Formula & Space group & Theory & Result \\
\hline
trigonal titanium molybdenum nitride TiMoN₂ & P-3m1, #164 & DFT (LDA) & volume of the conventional unit cell (4 atoms) 37.60 Å³ \\
orthorhombic Cs₂PbClI₂Br₃ & Fmm2, #42 & DFT (PBEsol) & volume of the conventional unit cell 1353 Å³; number of atoms in the cell 36 \\
orthorhombic WGeSi & Cmmm, #65 & DFT (PBEsol) & volume of the conventional unit cell (Z = 4) 169.6 Å³ \\
NaGeP & R3m & PET-OMat-S (machine-learned potential) & volume of the conventional unit cell (hexagonal axes) 200.0 Å³; number of formula units Z 3; volume per atom 22.23 Å³ \\
ScPt2Al & Fm-3m & PET-OMAD-S (machine-learned potential) & volume of the conventional unit cell (16 atoms) 251.9 Å³; volume per atom 15.74 Å³ \\
triclinic C₆H₄ClP₃ & P-1, #2 & r2SCAN+D3(BJ) & volume of the conventional unit cell 399.8 Å³; number of atoms in the cell 28; volume per atom 14.28 Å³ \\
monoclinic vanadium rhenium silicide VReSi₄ & C2/m, #12 & PET-OMat-S (machine-learned potential) & volume of the conventional unit cell (Z = 2) 155.0 Å³; volume per atom 12.92 Å³ \\
trigonal intermetallic TiNiAl₂ & P3m1, #156 & EAM (force field) & volume of the conventional unit cell (4 atoms) 62.86 Å³; volume per atom 15.71 Å³ \\
tetragonal lithium cobalt bromide LiCoBr₄ & I-4, #82 & DFT (PBEsol) & volume of the conventional unit cell (12 atoms) 344.7 Å³ \\
tetragonal intermetallic BaInAl & I4/mmm, #139 & hybrid DFT (HSE06) & volume of the conventional unit cell (Z = 4) 381.6 Å³ \\
ReSeS & F-43m & r2SCAN+rVV10 & volume of the conventional unit cell 897.6 Å³; number of atoms in the cell 48 \\
D022 TaPt₃ & I4/mmm, #139 & EAM (force field) & volume of the conventional unit cell 127.8 Å³; number of atoms in the cell 8; volume per atom 15.97 Å³ \\